formula & symmetry & theory & result \\
\hline
CaRu$_2$PN & Cmcm & DFT (r2SCAN) & N quadrupolar coupling constant C$_Q$ (absolute value) 0.717 MHz; highest-frequency N NQR line 0.708 MHz \\
NaBaP$_3$O$_9$ & P2$_1$2$_1$2$_1$ & DFT (r2SCAN) & Ba quadrupolar coupling constant C$_Q$ (absolute value) 42.4 MHz; highest-frequency Ba NQR line 23.8 MHz \\